DFT results

HSE06 hybrid DFT gives a potassium–aluminum defect pair (K$_\text{i}$–Al$_\text{Si}$) in alpha-quartz SiO$_{2}$ a net spin moment (charge +1) of 1 μB and a net spin moment (charge 0) of 0 μB.
r2SCAN+SOC predicts that a (100)-oriented BaCa$_{2}$Au$_{2}$ surface (I4/mmm) (film 9.6 angstroms in thickness) has a work function of 2.72 eV.
HSE06 hybrid DFT predicts that AgCdGaTe$_{3}$ (Cm) (temperature: 300) has a lattice thermal conductivity along c at 300 K by the Boltzmann equation in HSE06 of 2.18 W/(m K).
MS1 predicts that CoFe$_{7}$ (Fm$\bar{3}$m) (remark: doubtful: the run may have ended in a false, metastable or unconverged electronic or spin state) has a volume of 11.0 Å³ per atom.
r2SCAN meta-GGA gives LiEu$_{3}$SiO$_{4}$Cl$_{3}$ (Pmna) an elastic constant (C44) of 29.5 GPa, an elastic constant (C55) of 24.7 GPa and an elastic constant (C66) of 18.7 GPa.
r2SCAN+U gives CrTaO$_{4}$ (P2/c) a Neel temperature of 16 K, a mean field temperature of 26 K, a Curie Weiss temperature of 12 K, a magnon bandwidth of 7.5 meV, a fastest magnon speed of 0.97 km/s and a slowest magnon speed of 0.74 km/s.
PET-OMat-S (machine-learned potential) predicts that B$_{2}$CS (I$\bar{4}$2d) has a lowest optical phonon at the zone centre (negative if imaginary) of 389.1 cm⁻¹, a mean lattice thermal conductivity at 300 K of 125.7 W/(m K), a lattice thermal conductivity across the c axis at 300 K of 122.0 W/(m K), a lattice thermal conductivity along the c axis at 300 K of 133.1 W/(m K) and a mean lattice thermal conductivity at 300 K with a single isotope of each element of 141.4 W/(m K).
HSE06+BSE gives AgSnGaF6 (P312) (on the lattice of NaSnGaF6) a binding energy of the lowest direct exciton of 1.647 eV and a refractive index at 589 nm with excitons of 1.894.
r2SCAN+rVV10 with HSE06 band edges predicts that the trigonal PtSe$_{2}$ (0001)/hexagonal LaSeF (0001) contact (remark: this method failed a lab check: a barrier's change between two metals on one substrate) has an electron barrier of 2.26 eV and a hole barrier of 0.19 eV.
r2SCAN meta-GGA predicts that MnNi$_{2}$Pt$_{6}$ (C2/m) has a sizes of spin moments (with spin-orbit coupling, Mn) of 3.91 μB and a sizes of spin moments (with spin-orbit coupling, Ni) of 1.00 μB.
r2SCAN with spin-orbit coupling gives CdInBiTe (Cmmm) an inversion energy by r2SCAN (negative if inverted) of -0.12 eV.
r2SCAN+rVV10 gives Rb$_{2}$Y$_{2}$Se$_{3}$S (P3m1) a mean electron mass of 0.57 electron masses.
DFT (PBEsol) gives SnGe$_{2}$SiO$_{8}$ (P$\bar{4}$) a mean electron mass of 0.60 electron masses.
OFR2 predicts that ZrWO4 (Cmmm) has a volume of 12.1 Å³ per atom.
r2SCAN meta-GGA gives MgRu2O5 (C2/m) a largest atomic moment of 0.91 μB, a magnetisation of 0.00 T and a size of the spin polarisation at Fermi level of 8 %.
DFT (PBEsol) gives VPSe (Immm) (+2.25% biaxial strain parallel to (001)) a volume of 15.3 Å³ per atom.